Computed values

AgRhY3 [C2/m]
functional: DFT (r2SCAN)
4d-projected electron count per Y site in the occupied bands: 2.0
barycentre of the filled part of the Y 4d band referenced to the Fermi energy: -1.80 eV
4d-projected electron count per Rh site in the occupied bands: 8.4
barycentre of the filled part of the Rh 4d band referenced to the Fermi energy: -2.85 eV
4d-projected electron count per Ag site in the occupied bands: 9.7
barycentre of the filled part of the Ag 4d band referenced to the Fermi energy: -5.06 eV

Ga5Pt2 [C2/c]
functional: DFT (r2SCAN)
5d-projected electron count per Pt site in the occupied bands: 8.9
barycentre of the filled part of the Pt 5d band referenced to the Fermi energy: -4.23 eV
4s-projected electron count per Ga site in the occupied bands: 1.1
barycentre of the filled part of the Ga 4s band referenced to the Fermi energy: -6.57 eV
4p-projected electron count per Ga site in the occupied bands: 2.0
barycentre of the filled part of the Ga 4p band referenced to the Fermi energy: -4.13 eV

C24H24O2S6 [P-1]
functional: r²SCAN+rVV10
2p-projected electron count per C site in the occupied bands: 2.7
C 2p-band center vs. VBM (occupied states): -6.00 eV
1s-projected electron count per H site in the occupied bands: 0.7
H 1s-band center vs. VBM (occupied states): -6.34 eV
2p-projected electron count per O site in the occupied bands: 4.6
O 2p-band center vs. VBM (occupied states): -4.95 eV

bornhardtite (Co3Se4)
functional: DFT (r2SCAN)
3d-projected electron count per Co site in the occupied bands: 7.7
Co 3d-band center vs. VBM (occupied states): -1.91 eV
4p-projected electron count per Se site in the occupied bands: 4.5
Se 4p-band center vs. VBM (occupied states): -3.69 eV